Formula, Space group, Case, Method, Remark, Result
ordered MgGeAs1.5P0.5, "C2, monoclinic", holes, r²SCAN+SOC, -, Seebeck coefficient S at T = 300 K and doping concentration 1e+18 cm⁻³ 388 uV/K; Seebeck coefficient S at T = 300 K and doping concentration 1e+19 cm⁻³ 215 uV/K; Seebeck coefficient S at T = 300 K and doping concentration 1e+20 cm⁻³ 119 uV/K; Seebeck coefficient S at T = 300 K and doping concentration 1e+21 cm⁻³ 50 uV/K
rhombohedral perovskite cesium germanium bromide, -, holes, HSE06+SOC, -, Seebeck coefficient S at T = 300 K and doping concentration 1e+18 cm⁻³ 248 uV/K; Seebeck coefficient S at T = 300 K and doping concentration 1e+19 cm⁻³ 91 uV/K; Seebeck coefficient S at T = 300 K and doping concentration 1e+20 cm⁻³ 27 uV/K
ZrAsO4, "Cm, monoclinic", holes, HSE06+SOC, -, Seebeck coefficient S at T = 300 K and doping concentration 1e+18 cm⁻³ 710 uV/K; Seebeck coefficient S at T = 300 K and doping concentration 1e+19 cm⁻³ 512 uV/K; Seebeck coefficient S at T = 300 K and doping concentration 1e+20 cm⁻³ 315 uV/K; Seebeck coefficient S at T = 300 K and doping concentration 1e+21 cm⁻³ 129 uV/K
ordered ZnSnSb1.5As0.5, "C2, monoclinic", electrons, r²SCAN+SOC, "The undoped crystal's own electrons and holes change the coefficient by 10 μV/K or more up to 10¹⁸ per cm³ at 300 K, up to 10¹⁹ at 600 K and up to 10¹⁹ at 900 K, and the second set's often at heavier doping and lower temperature too. Those values hang on the gap, and on giving electrons and holes the same relaxation time. r2SCAN usually makes a gap too narrow. HSE06 gives these bands a gap of 0.35 eV", Seebeck coefficient S at T = 300 K and doping concentration 1e+20 cm⁻³ -48 uV/K
ordered Ga0.75Al0.25N, "Cm, monoclinic", holes, HSE06+SOC, -, Seebeck coefficient S at T = 300 K and doping concentration 1e+18 cm⁻³ 624 uV/K; Seebeck coefficient S at T = 300 K and doping concentration 1e+19 cm⁻³ 428 uV/K; Seebeck coefficient S at T = 300 K and doping concentration 1e+20 cm⁻³ 241 uV/K; Seebeck coefficient S at T = 300 K and doping concentration 1e+21 cm⁻³ 89 uV/K
SrGaF5, C2/c, electrons, HSE06+SOC, -, Seebeck coefficient S at T = 300 K and doping concentration 1e+18 cm⁻³ -420 uV/K; Seebeck coefficient S at T = 300 K and doping concentration 1e+19 cm⁻³ -228 uV/K; Seebeck coefficient S at T = 300 K and doping concentration 1e+20 cm⁻³ -76 uV/K
ordered CuGaTe0.5S1.5, "C2, monoclinic", holes, r²SCAN+SOC, "The undoped crystal's own electrons and holes change the coefficient by 10 μV/K or more up to 10¹⁸ per cm³ at 900 K, and the second set's often at heavier doping and lower temperature too. Those values hang on the gap, and on giving electrons and holes the same relaxation time. r2SCAN usually makes a gap too narrow. HSE06 gives these bands a gap of 1.74 eV", Seebeck coefficient S at T = 300 K and doping concentration 1e+18 cm⁻³ 482 uV/K; Seebeck coefficient S at T = 300 K and doping concentration 1e+19 cm⁻³ 292 uV/K; Seebeck coefficient S at T = 300 K and doping concentration 1e+20 cm⁻³ 148 uV/K; Seebeck coefficient S at T = 300 K and doping concentration 1e+21 cm⁻³ 78 uV/K
strontium nitride chloride (Sr2NCl), "R-3m, rhombohedral", holes, r²SCAN+SOC, "The holes are so heavy that they may hop rather than move in bands, which the calculation assumes", Seebeck coefficient S at T = 300 K and doping concentration 1e+18 cm⁻³ 856 uV/K; Seebeck coefficient S at T = 300 K and doping concentration 1e+19 cm⁻³ 658 uV/K; Seebeck coefficient S at T = 300 K and doping concentration 1e+20 cm⁻³ 461 uV/K; Seebeck coefficient S at T = 300 K and doping concentration 1e+21 cm⁻³ 272 uV/K
strontium yttrium oxide (SrY2O4), "Cmcm, orthorhombic", holes, HSE06+SOC, -, Seebeck coefficient S at T = 300 K and doping concentration 1e+18 cm⁻³ 700 uV/K; Seebeck coefficient S at T = 300 K and doping concentration 1e+19 cm⁻³ 502 uV/K; Seebeck coefficient S at T = 300 K and doping concentration 1e+20 cm⁻³ 305 uV/K; Seebeck coefficient S at T = 300 K and doping concentration 1e+21 cm⁻³ 127 uV/K
BaZn2P2, "I4/mmm, tetragonal", holes, HSE06+SOC, -, Seebeck coefficient S at T = 300 K and doping concentration 1e+18 cm⁻³ 395 uV/K; Seebeck coefficient S at T = 300 K and doping concentration 1e+19 cm⁻³ 208 uV/K; Seebeck coefficient S at T = 300 K and doping concentration 1e+20 cm⁻³ 76 uV/K; Seebeck coefficient S at T = 300 K and doping concentration 1e+21 cm⁻³ 49 uV/K
perovskite calcium zirconium sulfide, -, holes, r²SCAN+SOC, -, Seebeck coefficient S at T = 300 K and doping concentration 1e+18 cm⁻³ 424 uV/K; Seebeck coefficient S at T = 300 K and doping concentration 1e+19 cm⁻³ 236 uV/K; Seebeck coefficient S at T = 300 K and doping concentration 1e+20 cm⁻³ 103 uV/K; Seebeck coefficient S at T = 300 K and doping concentration 1e+21 cm⁻³ 60 uV/K
ordered ZnGe0.5Si0.5N2, "I-42m, tetragonal", electrons, HSE06+SOC, -, Seebeck coefficient S at T = 300 K and doping concentration 1e+18 cm⁻³ -332 uV/K; Seebeck coefficient S at T = 300 K and doping concentration 1e+19 cm⁻³ -150 uV/K; Seebeck coefficient S at T = 300 K and doping concentration 1e+20 cm⁻³ -41 uV/K
BiInTe3, "P21/m, monoclinic", holes, r²SCAN+SOC, "The undoped crystal's own electrons and holes change the coefficient by 10 μV/K or more up to 10¹⁹ per cm³ at 300 K, up to 10²⁰ at 600 K and up to 10²⁰ at 900 K, and the second set's often at heavier doping and lower temperature too. Those values, of which some even have their sign reversed, hang on the gap, and on giving electrons and holes the same relaxation time. r2SCAN usually makes a gap too narrow. HSE06 gives these bands a gap of 0.24 eV", Seebeck coefficient S at T = 300 K and doping concentration 1e+18 cm⁻³ -5 uV/K; Seebeck coefficient S at T = 300 K and doping concentration 1e+19 cm⁻³ 305 uV/K; Seebeck coefficient S at T = 300 K and doping concentration 1e+20 cm⁻³ 176 uV/K; Seebeck coefficient S at T = 300 K and doping concentration 1e+21 cm⁻³ 50 uV/K
Cu2SnO3, "Imm2, orthorhombic", electrons, r²SCAN+SOC, "The undoped crystal's own electrons and holes change the coefficient by 10 μV/K or more up to 10²¹ per cm³ at 300 K, up to 10²¹ at 600 K and up to 10²¹ at 900 K, and the second set's often at heavier doping and lower temperature too. Those values hang on the overlap, and on giving electrons and holes the same relaxation time. r2SCAN can close a real gap. HSE06 gives these bands no gap", Seebeck coefficient S at T = 300 K and doping concentration 1e+18 cm⁻³ -14 uV/K; Seebeck coefficient S at T = 300 K and doping concentration 1e+19 cm⁻³ -14 uV/K; Seebeck coefficient S at T = 300 K and doping concentration 1e+20 cm⁻³ -20 uV/K; Seebeck coefficient S at T = 300 K and doping concentration 1e+21 cm⁻³ -53 uV/K
Hg2CdO2(SO4), "P-1, triclinic", electrons, HSE06+SOC, -, Seebeck coefficient S at T = 300 K and doping concentration 1e+18 cm⁻³ -404 uV/K; Seebeck coefficient S at T = 300 K and doping concentration 1e+19 cm⁻³ -213 uV/K; Seebeck coefficient S at T = 300 K and doping concentration 1e+20 cm⁻³ -69 uV/K
La3GaO6, "Cmc21, orthorhombic", holes, r²SCAN+SOC, "The holes are so heavy that they may hop rather than move in bands, which the calculation assumes", Seebeck coefficient S at T = 300 K and doping concentration 1e+18 cm⁻³ 721 uV/K; Seebeck coefficient S at T = 300 K and doping concentration 1e+19 cm⁻³ 523 uV/K; Seebeck coefficient S at T = 300 K and doping concentration 1e+20 cm⁻³ 325 uV/K; Seebeck coefficient S at T = 300 K and doping concentration 1e+21 cm⁻³ 133 uV/K
ordered ZnSn0.5Si0.5N2, "I-4, tetragonal", electrons, r²SCAN+SOC, -, Seebeck coefficient S at T = 300 K and doping concentration 1e+18 cm⁻³ -296 uV/K; Seebeck coefficient S at T = 300 K and doping concentration 1e+19 cm⁻³ -123 uV/K; Seebeck coefficient S at T = 300 K and doping concentration 1e+20 cm⁻³ -33 uV/K
Na3VOS3, "Cmc21, orthorhombic", electrons, r²SCAN+SOC, "The electrons are so heavy that they may hop rather than move in bands, which the calculation assumes", Seebeck coefficient S at T = 300 K and doping concentration 1e+18 cm⁻³ -731 uV/K; Seebeck coefficient S at T = 300 K and doping concentration 1e+19 cm⁻³ -533 uV/K; Seebeck coefficient S at T = 300 K and doping concentration 1e+20 cm⁻³ -336 uV/K; Seebeck coefficient S at T = 300 K and doping concentration 1e+21 cm⁻³ -147 uV/K
ordered Ge0.3125Si0.6875, "P1, triclinic", holes, r²SCAN+SOC, "The undoped crystal's own electrons and holes change the coefficient by 10 μV/K or more up to 10¹⁹ per cm³ at 900 K, and the second set's often at heavier doping and lower temperature too. Those values hang on the gap, and on giving electrons and holes the same relaxation time. r2SCAN usually makes a gap too narrow. HSE06 gives these bands a gap of 1.03 eV", Seebeck coefficient S at T = 300 K and doping concentration 1e+18 cm⁻³ 454 uV/K; Seebeck coefficient S at T = 300 K and doping concentration 1e+19 cm⁻³ 269 uV/K; Seebeck coefficient S at T = 300 K and doping concentration 1e+20 cm⁻³ 127 uV/K; Seebeck coefficient S at T = 300 K and doping concentration 1e+21 cm⁻³ 28 uV/K
AgCuCdGeSe4, "I-4, tetragonal", holes, r²SCAN+SOC, "The undoped crystal's own electrons and holes change the coefficient by 10 μV/K or more up to 10¹⁸ per cm³ at 300 K, up to 10¹⁹ at 600 K and up to 10²⁰ at 900 K, and the second set's often at heavier doping and lower temperature too. Those values, of which some even have their sign reversed, hang on the gap, and on giving electrons and holes the same relaxation time. r2SCAN usually makes a gap too narrow. HSE06 gives these bands a gap of 0.76 eV", Seebeck coefficient S at T = 300 K and doping concentration 1e+18 cm⁻³ 183 uV/K; Seebeck coefficient S at T = 300 K and doping concentration 1e+19 cm⁻³ 313 uV/K; Seebeck coefficient S at T = 300 K and doping concentration 1e+20 cm⁻³ 159 uV/K; Seebeck coefficient S at T = 300 K and doping concentration 1e+21 cm⁻³ 66 uV/K
zirconium pentatelluride (ZrTe5), "Cmcm, orthorhombic", electrons, r²SCAN+SOC, "The undoped crystal's own electrons and holes change the coefficient by 10 μV/K or more up to 10¹⁹ per cm³ at 300 K, up to 10²⁰ at 600 K and up to 10²⁰ at 900 K, and the second set's often at heavier doping and lower temperature too. Those values hang on the gap, and on giving electrons and holes the same relaxation time. r2SCAN usually makes a gap too narrow. HSE06 gives these bands a gap of 0.07 eV", Seebeck coefficient S at T = 300 K and doping concentration 1e+18 cm⁻³ -89 uV/K; Seebeck coefficient S at T = 300 K and doping concentration 1e+19 cm⁻³ -202 uV/K; Seebeck coefficient S at T = 300 K and doping concentration 1e+20 cm⁻³ -154 uV/K; Seebeck coefficient S at T = 300 K and doping concentration 1e+21 cm⁻³ -55 uV/K
RbPrS2, R-3m, holes, HSE, -, Seebeck coefficient S at T = 300 K and doping concentration 1e+18 cm⁻³ 567 uV/K; Seebeck coefficient S at T = 300 K and doping concentration 1e+19 cm⁻³ 370 uV/K; Seebeck coefficient S at T = 300 K and doping concentration 1e+20 cm⁻³ 184 uV/K; Seebeck coefficient S at T = 300 K and doping concentration 1e+21 cm⁻³ 65 uV/K
ZrTi2Ni4Sb4, "I-42m, tetragonal", holes, r²SCAN+SOC, "The undoped crystal's own electrons and holes change the coefficient by 10 μV/K or more up to 10¹⁸ per cm³ at 600 K and up to 10¹⁹ at 900 K, and the second set's often at heavier doping and lower temperature too. Those values, of which some even have their sign reversed, hang on the gap, and on giving electrons and holes the same relaxation time. HSE06 gives these bands a gap of 0.92 eV", Seebeck coefficient S at T = 300 K and doping concentration 1e+18 cm⁻³ 706 uV/K; Seebeck coefficient S at T = 300 K and doping concentration 1e+19 cm⁻³ 508 uV/K; Seebeck coefficient S at T = 300 K and doping concentration 1e+20 cm⁻³ 311 uV/K; Seebeck coefficient S at T = 300 K and doping concentration 1e+21 cm⁻³ 128 uV/K
FeP3, "P-1, triclinic", electrons, r²SCAN+SOC, "The undoped crystal's own electrons and holes change the coefficient by 10 μV/K or more up to 10¹⁸ per cm³ at 600 K and up to 10¹⁹ at 900 K, and the second set's often at heavier doping and lower temperature too. Those values hang on the gap, and on giving electrons and holes the same relaxation time. r2SCAN usually makes a gap too narrow", Seebeck coefficient S at T = 300 K and doping concentration 1e+18 cm⁻³ -633 uV/K; Seebeck coefficient S at T = 300 K and doping concentration 1e+19 cm⁻³ -436 uV/K; Seebeck coefficient S at T = 300 K and doping concentration 1e+20 cm⁻³ -246 uV/K; Seebeck coefficient S at T = 300 K and doping concentration 1e+21 cm⁻³ -92 uV/K